First-principles data

BaAgAuSiTe4 (C2, no. 5) was studied in HSE06+SOC, where its undoped Seebeck coefficient (third, 300 K) equals -246 μV/K, its undoped Seebeck coefficient (third, 600 K) equals -122 μV/K and its undoped Seebeck coefficient (third, 900 K) equals -79 μV/K.
Within r2SCAN+SOC, Cu2ZnSiS4 (Pmn21) is found to have a undoped Seebeck coefficient (900 K) of -707 μV/K.
HgZn2Se3 (Cc, no. 9) was studied in HSE06+SOC, where its undoped Seebeck coefficient (best conducting, 900 K) equals -524 μV/K, its undoped Seebeck coefficient (second, 900 K) equals -556 μV/K and its undoped Seebeck coefficient (third, 900 K) equals -511 μV/K.
Ca2MgBiN (P4/mmm, no. 123) was studied in r2SCAN+SOC (remark: The undoped crystal's own electrons and holes change the coefficient by 10 μV/K or more up to 10²⁰ per cm³ at 300 K, up to 10²⁰ at 600 K and up to 10²⁰ at 900 K, and the second set's often at heavier doping and lower temperature too. Those values hang on the overlap, and on giving electrons and holes the same relaxation time. r2SCAN can close a real gap. HSE06 gives these bands no gap), where its undoped Seebeck coefficient (300 K) equals 21 μV/K, its undoped Seebeck coefficient (600 K) equals 10 μV/K and its undoped Seebeck coefficient (900 K) equals 1 μV/K.
Within HSE06+SOC, SbTeSe (C2/m, no. 12) is found to have a undoped Seebeck coefficient (300 K) of -62 μV/K, a undoped Seebeck coefficient (600 K) of -35 μV/K and a undoped Seebeck coefficient (900 K) of -48 μV/K.
Cd7ZnTe8 (F-43m, no. 216) was studied in r2SCAN+SOC (remark: The undoped crystal's own electrons and holes change the coefficient by 10 μV/K or more up to 10¹⁸ per cm³ at 900 K, and the second set's often at heavier doping and lower temperature too. Those values hang on the gap, and on giving electrons and holes the same relaxation time. r2SCAN usually makes a gap too narrow. HSE06 gives these bands a gap of 1.32 eV), where its undoped Seebeck coefficient (600 K) equals -559 μV/K and its undoped Seebeck coefficient (900 K) equals -365 μV/K.
Within r2SCAN+SOC, greenockite (CdS) is found to have a undoped Seebeck coefficient (a, 900 K) of -673 μV/K and a undoped Seebeck coefficient (c, 900 K) of -702 μV/K.
Within r2SCAN+SOC, Ag2CdSnSe3S (Cm, no. 8) (remark: The undoped crystal's own electrons and holes change the coefficient by 10 μV/K or more up to 10¹⁹ per cm³ at 600 K and up to 10²⁰ at 900 K, and the second set's often at heavier doping and lower temperature too. Those values, of which some even have their sign reversed, hang on the gap, and on giving electrons and holes the same relaxation time. r2SCAN usually makes a gap too narrow. HSE06 gives these bands a gap of 0.81 eV) is found to have a undoped Seebeck coefficient (300 K) of -321 μV/K, a undoped Seebeck coefficient (600 K) of -165 μV/K and a undoped Seebeck coefficient (900 K) of -113 μV/K.